Computed values

SrMgScPt2 (I-4m2); BLYP; unit cell volume (Z = 2) 238.0 Å³
ZrNbSi2P2 (P4mm); PET-OMAD-S (machine-learned potential); unit-cell volume 94.50 Å³; number of formula units Z 1
Ga4Al2BSb7 (R3m); r2SCAN meta-GGA; conventional cell volume (hexagonal axes) 1155 Å³; number of atoms in the cell 42; volume per atom 27.51 Å³
Li3Mo2N4 (P3m1); r2SCAN meta-GGA; unit cell volume (Z = 1) 84.60 Å³